Formula & Space group & Functional & Result & experiment \\
\hline
Zr2FePtBi2 & I-42d & r2SCAN shifted to the HSE06 gap & index of refraction at 589 nm for light polarized perpendicular to the c-axis 6.56; refractive index at 589 nm for light polarized along c 5.94 & - \\
Zr2CoRhBi2 & Pm & r2SCAN shifted to the HSE06 gap & refractive index n along [010] at λ = 589 nm 5.88; real part of the refractive index at 589 nm with the electric field 9° off the a axis 5.93; refractive index (589 nm, nearly ⊥ ab plane) 6.03 & - \\
Fe7(HPO4)4(PO4)2 & P-1 & r2SCAN+U shifted to the HSE06 gap & real part of the refractive index at 589 nm with the electric field 52° off the a axis 1.71; real part of the refractive index at 589 nm with the electric field 42° off the a axis 1.71; n at 589 nm along the indicatrix axis 25° from the crystallographic c axis 1.76 & - \\
LiAgPu2S4 & P2/m & r2SCAN shifted to the HSE06 gap & RI (589 nm, ⊥ bc plane) 2.51; refractive index n along [010] at λ = 589 nm 3.06; refractive index at 589 nm for light polarized along c 3.08 & - \\
Li2SrSiS4 & I-42m & r2SCAN shifted to the HSE06 gap & index of refraction at 589 nm for light polarized perpendicular to the c-axis 2.17; refractive index at 589 nm for light polarized along c 2.16 & - \\
In3UI2Br6 & C2/m & r2SCAN+U shifted to the HSE06 gap & n at 589 nm along the indicatrix axis 18° from the crystallographic c axis 1.98; refractive index n along [010] at λ = 589 nm 1.85; real part of the refractive index at 589 nm with the electric field 21° off the a axis 2.32 & - \\
Tl2U2O7 & C2/m & r2SCAN shifted to the HSE06 gap with spin–orbit coupling & refractive index n along [010] at λ = 589 nm 2.08; n at 589 nm along the indicatrix axis 50° from the crystallographic c axis 2.23; real part of the refractive index at 589 nm with the electric field 29° off the a axis 2.25 & - \\
K3NpO4(O2) & P21/c & r2SCAN shifted to the HSE06 gap & refractive index n along [010] at λ = 589 nm 1.89; refractive index (589 nm, nearly ⊥ ab plane) 1.90; real part of the refractive index at 589 nm with the electric field 3° off the a axis 2.03 & - \\
MgCo2Cl6 & C2/m & r2SCAN+U+rVV10 shifted to the HSE06 gap & refractive index at 589 nm for light polarized along c 1.76; RI (589 nm, ⊥ bc plane) 1.78; refractive index n along [010] at λ = 589 nm 1.78 & - \\
C10H11NO2 & P-1 & r2SCAN+rVV10 shifted to the HSE06 gap & 589 nm refractive index along an indicatrix axis inclined at 25° to b 1.56; real part of the refractive index at 589 nm with the electric field 33° off the a axis 1.95; refractive index (589 nm, nearly ⊥ ab plane) 2.04 & - \\
Cs3SrPu2O9 & Cm & r2SCAN shifted to the HSE06 gap & real part of the refractive index at 589 nm with the electric field 31° off the a axis 2.15; n at 589 nm along the indicatrix axis 32° from the crystallographic c axis 2.30; refractive index n along [010] at λ = 589 nm 2.30 & - \\
Na4PuMo4O16 & I41/a & r2SCAN shifted to the HSE06 gap & index of refraction at 589 nm for light polarized perpendicular to the c-axis 1.95; refractive index at 589 nm for light polarized along c 1.94 & - \\
RbUBr6 & R-3 & r2SCAN+rVV10 shifted to the HSE06 gap & index of refraction at 589 nm for light polarized perpendicular to the c-axis 2.04; refractive index at 589 nm for light polarized along c 2.07 & - \\
AlTiVO6 & P42nm & r2SCAN shifted to the HSE06 gap & index of refraction at 589 nm for light polarized perpendicular to the c-axis 2.74; refractive index at 589 nm for light polarized along c 2.92 & - \\
BeZnSi2P4 & I-4 & r2SCAN shifted to the HSE06 gap & index of refraction at 589 nm for light polarized perpendicular to the c-axis 3.22; refractive index at 589 nm for light polarized along c 3.25 & - \\
Ba2AlS4 & P-1 & r2SCAN+rVV10 shifted to the HSE06 gap & 589 nm refractive index along an indicatrix axis inclined at 32° to b 2.17; n at 589 nm along the indicatrix axis 18° from the crystallographic c axis 2.19; refractive index at 589 nm nearly normal to the bc plane 2.23 & - \\
CsCaHfF7 & Cmcm & r2SCAN shifted to the HSE06 gap & n_a(589 nm) 1.50; refractive index n along [010] at λ = 589 nm 1.49; refractive index at 589 nm for light polarized along c 1.49 & - \\
LiRhTiO4 & Imma & r2SCAN shifted to the HSE06 gap & n_a(589 nm) 2.38; refractive index n along [010] at λ = 589 nm 2.47; refractive index at 589 nm for light polarized along c 2.44 & - \\
LaCoN3 & P-1 & r2SCAN shifted to the HSE06 gap & 589 nm refractive index along an indicatrix axis inclined at 20° to b 2.84; n at 589 nm along the indicatrix axis 25° from the crystallographic c axis 3.46; real part of the refractive index at 589 nm with the electric field 38° off the a axis 5.74 & - \\
Cr2O3 & R-3 & r2SCAN+U shifted to the HSE06 gap & index of refraction at 589 nm for light polarized perpendicular to the c-axis 2.25; refractive index at 589 nm for light polarized along c 2.22 & Cr2O3 (corundum, R-3c): refractive index = 2.5 (at 589 nm, along c); Cr2O3 (trigonal, R-3c): refractive index = 2.5 (in the basal plane) \\
Na2Rh2SnO6 & C2/m & r2SCAN shifted to the HSE06 gap & refractive index along c* at a wavelength of 589 nm 1.95; refractive index n along [010] at λ = 589 nm 2.26; n_a(589 nm) 2.27 & - \\
ReS2O9Cl & P-1 & r2SCAN+rVV10 shifted to the HSE06 gap & n at 589 nm along the indicatrix axis 32° from the crystallographic c axis 1.82; real part of the refractive index at 589 nm with the electric field 52° off the a axis 1.92; 589 nm refractive index along an indicatrix axis inclined at 30° to b 2.00 & - \\
Cs3RbRe2O8 & C2/m & r2SCAN shifted to the HSE06 gap & real part of the refractive index at 589 nm with the electric field 41° off the a axis 1.78; refractive index n along [010] at λ = 589 nm 1.84; n at 589 nm along the indicatrix axis 39° from the crystallographic c axis 1.92 & - \\
Pr2MgIrO6 & P21/c & r2SCAN shifted to the HSE06 gap & n at 589 nm along the indicatrix axis 20° from the crystallographic c axis 0.49; refractive index n along [010] at λ = 589 nm 0.73; real part of the refractive index at 589 nm with the electric field 16° off the a axis 1.26 & - \\
K3AgCo2F9 & C2/m & r2SCAN+U shifted to the HSE06 gap & real part of the refractive index at 589 nm with the electric field 32° off the a axis 1.40; n at 589 nm along the indicatrix axis 34° from the crystallographic c axis 1.79; refractive index n along [010] at λ = 589 nm 2.15 & - \\
MgSnMoO6 & P42nm & r2SCAN shifted to the HSE06 gap & index of refraction at 589 nm for light polarized perpendicular to the c-axis 2.37; refractive index at 589 nm for light polarized along c 2.47 & - \\
RuBrCl5 & C2/c & r2SCAN+rVV10 shifted to the HSE06 gap & n at 589 nm along the indicatrix axis 31° from the crystallographic c axis 2.66; real part of the refractive index at 589 nm with the electric field 50° off the a axis 2.99; refractive index n along [010] at λ = 589 nm 3.78 & - \\
HgZnBr4 & I41/a & r2SCAN+rVV10 shifted to the HSE06 gap & index of refraction at 589 nm for light polarized perpendicular to the c-axis 2.10; refractive index at 589 nm for light polarized along c 2.09 & - \\
KYMo2O8 & Pbcn & r2SCAN shifted to the HSE06 gap & n_a(589 nm) 1.99; refractive index n along [010] at λ = 589 nm 1.99; refractive index at 589 nm for light polarized along c 1.98 & - \\
AgCoF5 & C2/m & r2SCAN+U shifted to the HSE06 gap & n at 589 nm along the indicatrix axis 51° from the crystallographic c axis 1.60; real part of the refractive index at 589 nm with the electric field 25° off the a axis 1.85; refractive index n along [010] at λ = 589 nm 2.15 & - \\
C22H25NO5S & P1 & r2SCAN+rVV10 shifted to the HSE06 gap & 589 nm refractive index along an indicatrix axis inclined at 17° to b 1.66; real part of the refractive index at 589 nm with the electric field 36° off the a axis 1.74; n at 589 nm along the indicatrix axis 25° from the crystallographic c axis 1.83 & - \\
CaBi2F12 & P-1 & r2SCAN+rVV10 shifted to the HSE06 gap & n at 589 nm along the indicatrix axis 45° from the crystallographic c axis 1.57; 589 nm refractive index along an indicatrix axis inclined at 40° to b 1.59; real part of the refractive index at 589 nm with the electric field 38° off the a axis 1.59 & - \\